We ran OFR2 on Au5Sn intermetallic in C2/m (remark: doubtful: it includes the strain energy of another functional's geometry) and found that its formation enthalpy is -0.01 eV/atom. Experiment gives Au5Sn (ζ′, hcp, R32) a formation enthalpy of -34.8 kJ/mol.
We ran r2SCAN+rVV10 on Ba8As2P3 in Cmmm and found that its ħω_p is 1.03 eV, its root-mean-square Fermi velocity is 2.83 ×10⁵ m/s, its figure of merit ρ0λ is 142 ×10⁻¹⁶ Ω m², its ħω_p,min is 0.90 eV, its maximum plasma frequency is 1.10 eV and its product of bulk resistivity and mean free path (ρ0λ) along the optimal axis is 124 ×10⁻¹⁶ Ω m².
We ran r2SCAN+U on Na2VO(P2O7) in P4bm and found that its band gap pressure coefficient is 1.3 meV/GPa, its calculated volume deformation potential of the band gap aV is -0.06 eV, its calculated logarithmic volume derivative of the minimum direct bandgap is -0.06 eV, its logarithmic volume derivative of the magnetic moment is 0.15 and its B is 49.6 GPa.
We ran HSE06 on chalcopyrite MgGeAs2 (under an applied pressure of 0.5 GPa) and found that its calculated Eg is 1.59 eV.
We ran PBEsol+DMFT on the (010) surface plane of platinum nickel silver oxide (PtNi2Ag3O6) in C2/m (9.0-Å-thick slab) and found that its largest long-lived d-shell local moment in the paramagnetic state is 1.828 μB and its largest instantaneous d-electron local moment is 1.884 μB.
We ran MACE-MPA-0 (machine-learned potential) on V6PdPt in Pm-3 and found that its lowest ω_opt(Γ) (< 0 if imaginary) is 84.41 cm-1.
When LaInAl3 in Imma is calculated with r2SCAN, the elastic constant C44 is 43.0 GPa, the elastic constant C55 is 38.1 GPa and the elastic constant C66 is 57.4 GPa.
When La3Pt2Sn4 intermetallic in C2/m is calculated with r2SCAN, the imaginary part of the interband dielectric function at 3 eV is 13 and the imaginary part of the interband dielectric function at 5 eV is 9.0.
When YAuAl3 intermetallic in I4mm is calculated with PBEsol with spin–orbit coupling, the high-energy cut-off of the phonon spectrum is 49 meV.
When the Ge_{i} defect in olivine-type Mg2GeSe4 (at the allowed chemical potentials that minimize its formation energy) is calculated with r2SCAN with HSE06 band edges (remark: further charges may be stable), the midgap formation energy is 2.02 eV.
When Cs2HgPo in Fm-3m is calculated with r2SCAN+rVV10, the distance to the convex hull is 4 meV/atom, the cohesive energy per atom is 2.04 eV/atom, the ρ_calc is 6.19 g/cc and the heat of formation with spin-orbit effects included is -0.798 eV/atom.
When lithium silver uranium chloride (LiAgUCl6) in P-31c is calculated with HSE06, the calculated Eg is 3.07 eV.